Within r²SCAN, Zr2Tc in Cmcm is found to have a total magnetic moment of 0.00 μB per formula unit. Cl6Eu2Sn in P-62m, no. 189 was studied in r²SCAN (remark: the magnetic order is undecided), where its total magnetic moment equals 14.00 μB per formula unit. GaSe in C2/m, no. 12 was studied in HSE06+D3, where its total magnetic moment equals 0.00 μB per formula unit. Within HSE, MnO in P63mc, no. 186 (remark: not the ground state) is found to have a total magnetic moment of 5.0 μB per formula unit. AgInSe3Zn in Cm, no. 8 was studied in HSE, where its total magnetic moment equals 0.00 μB per formula unit. Within r²SCAN+SOC, F6Na2U in Immm, no. 71 (remark: other calculations of this phase find no net moment) is found to have a total magnetic moment of 1.92 μB per formula unit. Within r²SCAN+U, orthorhombic perovskite CaO3V is found to have a total magnetic moment of 0.00 μB per formula unit. TaGe in P213 was studied in r²SCAN, where its total magnetic moment equals 0.00 μB per formula unit. Within r²SCAN, Rh2Pt9Ag in P4/mmm is found to have a total magnetic moment of 0.00 μB per formula unit. Within GGA-PBE, O4SrY2 in Cmcm, no. 63 is found to have a total magnetic moment of 0.00 μB per formula unit. Cu2O6TcZn in Cmmm, no. 65 was studied in r²SCAN, where its total magnetic moment equals 1.0 μB per formula unit. Within vdW-DF2, Ag5Co in Cmmm, no. 65 (remark: not the ground state) is found to have a total magnetic moment of 1.73 μB per formula unit. Within r²SCAN, Rh2SnV in I4/mmm, no. 139 is found to have a total magnetic moment of 0.00 μB per formula unit. AlMnRuSc in F-43m, no. 216 was studied in r²SCAN, where its total magnetic moment equals 0.00 μB per formula unit. In2MgSc9 in P4/mmm, no. 123 was studied in r²SCAN, where its total magnetic moment equals 5.45 μB per formula unit. CLa2Sn3Th3 in P63/mcm, no. 193 was studied in r²SCAN+rVV10, where its total magnetic moment equals 0.71 μB per formula unit. Within r²SCAN+rVV10, In4MgP4Te in P3m1, no. 156 is found to have a total magnetic moment of 0.00 μB per formula unit. BaCuO3RaScTe in P4mm, no. 99 was studied in r²SCAN+rVV10, where its total magnetic moment equals 0.00 μB per formula unit. Ir2Ni15Y2 in R-3m, no. 166 was studied in r²SCAN, where its total magnetic moment equals 9.56 μB per formula unit. Within r²SCAN, Br5Rb2Ti in P4/mmm, no. 123 (remark: another spin order may be lower) is found to have a total magnetic moment of 1.00 μB per formula unit. Ba3F12Li4Sr in Im-3m, no. 229 was studied in GGA-PBEsol, where its total magnetic moment equals 0.00 μB per formula unit. Within r²SCAN, RuIr2B2 in P63/mmc is found to have a total magnetic moment of 0.00 μB per formula unit. Within r²SCAN, Co3Se4 in P2/m, no. 10 is found to have a total magnetic moment of 0.00 μB per formula unit. Within r²SCAN, BeLi6O4 in Pmmn, no. 59 is found to have a total magnetic moment of 0.00 μB per formula unit. CoFe5Ga2Ti4 in Amm2, no. 38 was studied in GGA-PBEsol (remark: doubtful; another spin order may be lower), where its total magnetic moment equals 6.93 μB per formula unit. Within r²SCAN, HfN3Sc4 in P63/mmc, no. 194 is found to have a total magnetic moment of 0.00 μB per formula unit. Mn3RhAs in P-4m2 was studied in DFT-LDA (remark: doubtful: it relaxed to a cell whose proportions differ from the given one's by over 8%), where its total magnetic moment equals 0.00 μB per formula unit. Cu3In in I4/mmm, no. 139 was studied in DFT-LDA, where its total magnetic moment equals 0.00 μB per formula unit. Within r²SCAN, Ca4MgSr5Te10 in P-1, no. 2 is found to have a total magnetic moment of 0.00 μB per formula unit. Within r²SCAN, Rh2SbSnSr in P4/nmm, no. 129 (remark: the magnetic order is undecided) is found to have a total magnetic moment of 0.00 μB per formula unit. Cl6Cs2Mo in Fm-3m, no. 225 was studied in HSE03, where its total magnetic moment equals 2.00 μB per formula unit. rutile MoO2 in P42/mnm, no. 136 was studied in SCAN (remark: doubtful: the cells may differ in a second way, such as a distortion that only some of them made, so their differences needn't come from the stated change), where its total magnetic moment equals 2.00 μB per formula unit.